Computed values

## SrAuGa3 (I4mm)
r2SCAN meta-GGA results
convex hull distance ΔE<sub>hull</sub>: 6 meV per atom
atomization energy per atom: 3.33 eV/atom
N(E<sub>F</sub>): 0.33 per eV per atom
bare linear specific-heat coefficient γ<sub>b</sub>: 3.95 mJ/(mol K²)
mass density: 7.78 g/cm^3
SOC-corrected formation energy: -0.598 eV/atom

## Sr2AgF6 (Cmce)
r2SCAN meta-GGA results
vib. entropy (50 K): 23.4 J/(mol K)
vib. entropy (100 K): 77.4 J/(mol K)
vib. entropy (200 K): 180.9 J/(mol K)
vib. entropy (298 K): 257.4 J/(mol K)
vib. entropy (600 K): 405.9 J/(mol K)
vib. entropy (1000 K): 518.4 J/(mol K)

## Sr<sub>2</sub>PtZn<sub>3</sub> (Fmmm)
r2SCAN meta-GGA results
convex hull distance ΔE<sub>hull</sub>: 23 meV per atom
atomization energy per atom: 2.77 eV/atom
N(E<sub>F</sub>): 0.45 per eV per atom
bare linear specific-heat coefficient γ<sub>b</sub>: 6.42 mJ/(mol K²)
mass density: 6.49 g/cm^3
SOC-corrected formation energy: -0.477 eV/atom

## Sc<sub>2</sub>TiInO (P4/mmm)
PBEsol+DMFT results
electronic specific heat coefficient: 14.825 mJ/(mol K²)

## NbCr<sub>3</sub>CN<sub>3</sub> (P3m1)
PBEsol+DMFT results
electronic specific heat coefficient: 14.400 mJ/(mol K²)

## AgTa<sub>2</sub>F<sub>12</sub> (P-1)
r2SCAN+rVV10 results
vib. entropy (50 K): 60 J/(mol K)
vib. entropy (100 K): 150 J/(mol K)
vib. entropy (200 K): 303 J/(mol K)
vib. entropy (298 K): 417 J/(mol K)
vib. entropy (600 K): 651 J/(mol K)
vib. entropy (1000 K): 836 J/(mol K)

## V<sub>2</sub>Sn (I4/mmm), (110) slab, 4.6 Å film
PBEsol+DMFT results
electronic specific heat coefficient: 31.32 mJ/(mol K²)

## Ge<sub>40</sub>Se<sub>38</sub>Te<sub>22</sub> glass
r2SCAN+rVV10 results
remark: a learned potential made the glass
phonon contribution to the entropy at room temperature: 5.10 k_B per atom
ZPVE: 24.9 meV per atom

## CrW2Se4S2 (Pc)
r2SCAN+rVV10 results
convex hull distance ΔE<sub>hull</sub>: 111 meV per atom
atomization energy per atom: 4.80 eV/atom
N(E<sub>F</sub>): 0.22 per eV per atom
bare linear specific-heat coefficient γ<sub>b</sub>: 4.59 mJ/(mol K²)
mass density: 7.58 g/cm^3
SOC-corrected formation energy: -0.616 eV/atom

## CdSeO<sub>4</sub> (Pmn2<sub>1</sub>)
r2SCAN meta-GGA results
constant-volume heat capacity (Cv, 50 K): 29.4 J/(mol K)
constant-volume heat capacity (Cv, 100 K): 58.8 J/(mol K)
constant-volume heat capacity (Cv, 200 K): 93.0 J/(mol K)
constant-volume heat capacity (Cv, 298 K): 111.6 J/(mol K)
constant-volume heat capacity (Cv, 600 K): 136.2 J/(mol K)
constant-volume heat capacity (Cv, 1000 K): 144.0 J/(mol K)

## TiCr<sub>2</sub>AlC<sub>2</sub> (P6<sub>3</sub>/mmc)
PBEsol+DMFT results
electronic specific heat coefficient: 17.652 mJ/(mol K²)

## SrZn<sub>3</sub> (Cmcm)
r2SCAN meta-GGA results
convex hull distance ΔE<sub>hull</sub>: 18 meV per atom
atomization energy per atom: 1.79 eV/atom
N(E<sub>F</sub>): 0.41 per eV per atom
bare linear specific-heat coefficient γ<sub>b</sub>: 3.84 mJ/(mol K²)
mass density: 5.43 g/cm^3